Calculated properties

DFT-HSE06 run on YCu in Cmcm finished: conventional cell volume = 176.3 Å³, number of formula units Z = 4, volume per atom = 22.04 Å³
DFT-PBEsol run on tetragonal Cu2HgTiS4 in #121 finished: unit-cell volume = 313.5 Å³, number of formula units Z = 2
r2SCAN+rVV10 run on Na3TaS4 in I-42m finished: volume of the unit cell = 441.3 Å³, number of formula units Z = 2, volume per atom = 27.58 Å³
DFT (LDA) run on hexagonal Ag3Sn in #187 finished: unit-cell volume = 72.24 Å³, number of atoms in the cell = 4
MACE-MPA-0 (machine-learned potential) run on tetragonal LaPt2Mg2 in #123 finished: unit cell volume = 107.6 Å³, number of atoms in the cell = 5
DFT-PBEsol run on cubic BaBi3 in #221 finished: cell volume V = 129.8 Å³, number of atoms in the cell = 4
r2SCAN+rVV10 run on monoclinic CsLa4InTe4 in #10 finished: unit cell volume (Z = 2) = 752.6 Å³
MACE-MPA-0 (machine-learned potential) run on Sr2HfO4 in Pbam finished: cell volume = 212.1 Å³, number of atoms in the cell = 14, volume per atom = 15.15 Å³